First-principles data

## LiSc$_3$B$_2$O$_8$ (No. 12), temperature: 300
Boltzmann equation in PET-MAD, on a structure that the potential relaxed and DFT didn't results
average phonon thermal conductivity at 300 K from Boltzmann transport with an ML potential: 4.88 W/m-K
lattice thermal conductivity along the most conductive direction at 300 K from the Boltzmann transport equation with a machine-learned potential: 5.94 W/m-K
lattice thermal conductivity along the least conductive direction at 300 K (BTE, machine-learned potential): 3.98 W/m-K
ratio of largest to smallest principal lattice thermal conductivity at 300 K from the phonon Boltzmann equation with a machine-learnt potential: 1.49
mean phonon thermal conductivity κ$_{ph}$ at 300 K for isotopically pure material (Boltzmann transport, machine-learned force field): 4.93 W/m-K
average phonon linewidth as a percentage of frequency at 300 K from a BTE calculation with a machine learning potential (MLP): 3.6 %

## NaLuS$_2$ (No. 166), temperature: 300
Boltzmann equation in PET-MAD, on a structure that the potential relaxed and DFT didn't results
average phonon thermal conductivity at 300 K from Boltzmann transport with an ML potential: 5.27 W/m-K
lattice thermal conductivity along the most conductive direction at 300 K from the Boltzmann transport equation with a machine-learned potential: 6.42 W/m-K
lattice thermal conductivity along the least conductive direction at 300 K (BTE, machine-learned potential): 2.99 W/m-K
ratio of largest to smallest principal lattice thermal conductivity at 300 K from the phonon Boltzmann equation with a machine-learnt potential: 2.15
mean phonon thermal conductivity κ$_{ph}$ at 300 K for isotopically pure material (Boltzmann transport, machine-learned force field): 5.29 W/m-K
average phonon linewidth as a percentage of frequency at 300 K from a BTE calculation with a machine learning potential (MLP): 1.6 %

## matlockite-type BaIF (No. 129), temperature: 300
Boltzmann equation in PET-MAD, on a structure that the potential relaxed and DFT didn't results
average phonon thermal conductivity at 300 K from Boltzmann transport with an ML potential: 1.50 W/m-K
lattice thermal conductivity along the most conductive direction at 300 K from the Boltzmann transport equation with a machine-learned potential: 1.81 W/m-K
lattice thermal conductivity along the least conductive direction at 300 K (BTE, machine-learned potential): 0.88 W/m-K
ratio of largest to smallest principal lattice thermal conductivity at 300 K from the phonon Boltzmann equation with a machine-learnt potential: 2.05
mean phonon thermal conductivity κ$_{ph}$ at 300 K for isotopically pure material (Boltzmann transport, machine-learned force field): 1.50 W/m-K
average phonon linewidth as a percentage of frequency at 300 K from a BTE calculation with a machine learning potential (MLP): 4.0 %

## MgPtO$_3$ (No. 148), temperature: 300, grain: 20
Boltzmann equation in PET-MAD (on a structure that the potential relaxed and DFT didn't) results
average phonon thermal conductivity at 300 K from Boltzmann transport with an ML potential: 18.80 W/m-K
lattice thermal conductivity along the most conductive direction at 300 K from the Boltzmann transport equation with a machine-learned potential: 21.70 W/m-K
lattice thermal conductivity along the least conductive direction at 300 K (BTE, machine-learned potential): 12.8 W/m-K
ratio of largest to smallest principal lattice thermal conductivity at 300 K from the phonon Boltzmann equation with a machine-learnt potential: 1.70
mean phonon thermal conductivity κ$_{ph}$ at 300 K for isotopically pure material (Boltzmann transport, machine-learned force field): 18.90 W/m-K
average phonon linewidth as a percentage of frequency at 300 K from a BTE calculation with a machine learning potential (MLP): 1.0 %

## NaBaP (No. 216), temperature: 300, grain: 50
Boltzmann equation in PET-MAD, on a structure that the potential relaxed and DFT didn't results
average phonon thermal conductivity at 300 K from Boltzmann transport with an ML potential: 3.05 W/m-K
lattice thermal conductivity along the most conductive direction at 300 K from the Boltzmann transport equation with a machine-learned potential: 3.05 W/m-K
lattice thermal conductivity along the least conductive direction at 300 K (BTE, machine-learned potential): 3.05 W/m-K
ratio of largest to smallest principal lattice thermal conductivity at 300 K from the phonon Boltzmann equation with a machine-learnt potential: 1.00
mean phonon thermal conductivity κ$_{ph}$ at 300 K for isotopically pure material (Boltzmann transport, machine-learned force field): 3.06 W/m-K
average phonon linewidth as a percentage of frequency at 300 K from a BTE calculation with a machine learning potential (MLP): 3.6 %

## Bi$_2$Te$_3$ (No. 12), temperature: 300
Boltzmann equation in PET-MAD (on a structure that the potential relaxed and DFT didn't) results
average phonon thermal conductivity at 300 K from Boltzmann transport with an ML potential: 0.90 W/m-K
mean phonon thermal conductivity κ$_{ph}$ at 300 K for isotopically pure material (Boltzmann transport, machine-learned force field): 0.90 W/m-K
average phonon linewidth as a percentage of frequency at 300 K from a BTE calculation with a machine learning potential (MLP): 3.0 %
κ-weighted median phonon MFP (MLIP, BTE, 300 K): 15.9 nm
lab value: Bi2Te3 (R-3m): thermal conductivity 3 W/(m K)

## CuGa2Ge2P5 (C2), temperature: 300
Boltzmann equation in PET-MAD, on a structure that the potential relaxed and DFT didn't results
average phonon thermal conductivity at 300 K from Boltzmann transport with an ML potential: 33.60 W/m-K
lattice thermal conductivity along the most conductive direction at 300 K from the Boltzmann transport equation with a machine-learned potential: 35.30 W/m-K
lattice thermal conductivity along the least conductive direction at 300 K (BTE, machine-learned potential): 32.41 W/m-K
ratio of largest to smallest principal lattice thermal conductivity at 300 K from the phonon Boltzmann equation with a machine-learnt potential: 1.09
mean phonon thermal conductivity κ$_{ph}$ at 300 K for isotopically pure material (Boltzmann transport, machine-learned force field): 35.19 W/m-K
average phonon linewidth as a percentage of frequency at 300 K from a BTE calculation with a machine learning potential (MLP): 0.8 %

## layered LiRhO$_2$ (No. 166), temperature: 300
Boltzmann equation in PET-MAD, on a structure that the potential relaxed and DFT didn't results
average phonon thermal conductivity at 300 K from Boltzmann transport with an ML potential: 6.09 W/m-K
lattice thermal conductivity along the most conductive direction at 300 K from the Boltzmann transport equation with a machine-learned potential: 7.68 W/m-K
lattice thermal conductivity along the least conductive direction at 300 K (BTE, machine-learned potential): 2.90 W/m-K
ratio of largest to smallest principal lattice thermal conductivity at 300 K from the phonon Boltzmann equation with a machine-learnt potential: 2.65
mean phonon thermal conductivity κ$_{ph}$ at 300 K for isotopically pure material (Boltzmann transport, machine-learned force field): 6.11 W/m-K
average phonon linewidth as a percentage of frequency at 300 K from a BTE calculation with a machine learning potential (MLP): 6.8 %